Calculated properties

Mn4Al11 [P-1] was studied in r²SCAN, where its adhesion work on the Mg(0001) surface (r2SCAN meta-GGA) equals 1.42 J/m2, its interfacial energy with Mg(0001) (r2SCAN) equals 0.55 J/m2 and its wetting ratio Wad/2γ with Mg(0001) (r²SCAN) equals 1.166.